Calculated properties

[r²SCAN+rVV10 with HSE06 band edges] Fm-3m Na2Se(110) on Pnma CaH2(100): valence offset (film less substrate) = -0.281 eV, conduction offset (film less substrate) = -1.46 eV
[DFT-r2SCAN] tetragonal NbV₂Ga (P4/mmm): quadrupole coupling size (V) = 4.78 MHz, highest NQR line (V) = 0.975 MHz, field gradient Vzz (Ga) = 4.37 ×10²¹ V/m², field gradient's asymmetry (Ga) = 0.00, quadrupole coupling size (Ga) = 18.1 MHz, highest NQR line (Ga) = 9.03 MHz
[DD-RSH-CAM] orthorhombic yttrium(III) selenide (Fddd), Mg_Y defect, Wyckoff site 16g, x = 0.12, y = 0.12, z = 0.04 (remark: further charges may be stable): transition level above valence band (+1/-1) = 0.48 eV, transition level below conduction band (+1/-1) = 1.95 eV
[Boltzmann equation in r²SCAN] Li3CuF6 (R-3): mean width of the phonons, as a share of their frequency, in r2SCAN at 300 K = 10.4 %
[DFT-r2SCAN] orthorhombic Ba₂Cu₂O₅ (Pna2₁), 600 K: cubic forces at classical thermal displacements percent of harmonic = 25, four phonon percent of heat carrying phonons scattering = 13, tunnelling percent of conductivity = 31
[DFT-r2SCAN] tetragonal Sr₃AlSbO₇ (I4mm): strongest infrared line = 372 cm-1, strongest infrared line's intensity = 1756 km/mol, total infrared intensity = 8842 km/mol, highest polar longitudinal frequency = 871 cm-1
[DFT-r2SCAN] cubic Sc₁₂Ni₆Al (Im3̄): elastic constant (C11) = 132 GPa, elastic constant (C12) = 56.3 GPa, elastic constant (C44) = 34.4 GPa
[r²SCAN with spin–orbit coupling] cubic Zn₄P₆ON₁₂ (I4̄3m), free carriers (electrons): Seebeck coefficient at 600 K (doping 1e+18 per cm³) = -656 μV/K, Seebeck coefficient at 600 K (doping 1e+19 per cm³) = -458 μV/K, Seebeck coefficient at 600 K (doping 1e+20 per cm³) = -263 μV/K, Seebeck coefficient at 600 K (doping 1e+21 per cm³) = -84 μV/K
[r²SCAN+U shifted to the HSE06 gap] rhombohedral Na₃Ag₃MnCl₈ (R3̄m): refractive index at long wavelengths = 1.76, electronic permittivity = 3.11, refractive index at 589 nm = 1.79, birefringence at long wavelengths = 0.019, birefringence at 589 nm = 0.021, Abbe number = 40
[MACE-MPA-0 (machine-learned potential)] rhombohedral CdSnCl₆ (R3̄) (remark: without LO-TO splitting): top optical phonon = 300 cm-1
[DFT-HSE06] orthorhombic chromium monoboride (remark: without LO-TO splitting): top optical phonon = 845 cm-1
[HSE06 with spin–orbit coupling] monoclinic YScO₂Te (P2₁/m): undoped carriers of each sign (900 K) = 5.7e+14 per cm³
[DFT-r2SCAN] hexagonal Hf₃Au₂In₃ (P6̄2m): states at the Fermi level per eV per atom of its element (Hf 5d) = 1.04, states at the Fermi level per eV per atom of its element (Au 5d) = 0.16, states at the Fermi level per eV per atom of its element (In 5s) = 0.029, states at the Fermi level per eV per atom of its element (In 5p) = 0.19
[DFT-r2SCAN] monoclinic Ba₂(O₂)(OH)₂ (P2₁/c): electronic permittivity by r2SCAN = 3.10
[DFT-r2SCAN] rhombohedral Rb₈In₁₁ (R3̄c): volume = 42.7 Å³/atom
[r²SCAN+SOC] trigonal Mg₃AuAg₂ (P3̄m1), Ag_Au⁰ defect, 36-atom simulation cell, with respect to the elemental phases (remark: doubtful: it includes the strain energy of another functional's geometry): defect formation energy = 0.92 eV